compound & space group & case & functional & result \\
\hline
Co$_4$Al$_3$Si & P4/mmm & at a pressure of 10 GPa & PBEsol+DMFT & maximum PM-phase persistent d-shell moment 0.226 μ_B; largest instantaneous d-electron local moment 1.308 μ_B; effective mass enhancement 1.447 \\
Cr$_2$TiTe$_2$Se$_2$ & Cm & uniaxial strain ∥ [100]: -1.5%, transverse dimensions constant & PBEsol+DMFT & maximum PM-phase persistent d-shell moment 3.652 μ_B; largest instantaneous d-electron local moment 3.834 μ_B \\
V4GaSiN2 & P-6m2 & In substituting for V (site 1 of 2), 1 in 16 & PBEsol+DMFT & maximum PM-phase persistent d-shell moment 0.330 μ_B; largest instantaneous d-electron local moment 1.882 μ_B \\
CsRbNiCl$_5$ & Imm2 & - & PBEsol+DMFT & maximum PM-phase persistent d-shell moment 1.028 μ_B; largest instantaneous d-electron local moment 1.380 μ_B \\
SO$_3$ & P2$_1$/c & nickel dopant on a sulfur site (Ni$_\text{S}$), substituted fraction x = 1/8 & PBEsol+DMFT & maximum PM-phase persistent d-shell moment 0.166 μ_B; largest instantaneous d-electron local moment 1.290 μ_B \\
MgMnC$_2$O$_6$ & R-3 & - & PBEsol+DMFT & maximum PM-phase persistent d-shell moment 4.873 μ_B; largest instantaneous d-electron local moment 4.886 μ_B \\
CdMnSi & P4/nmm & on the lattice of MgMnSi & PBEsol+DMFT & maximum PM-phase persistent d-shell moment 2.040 μ_B; largest instantaneous d-electron local moment 2.656 μ_B \\
Ni$_3$GaTe$_2$ & P6$_3$/mmc & - & PBEsol+DMFT & maximum PM-phase persistent d-shell moment 0.087 μ_B; largest instantaneous d-electron local moment 0.998 μ_B; effective mass enhancement 1.306 \\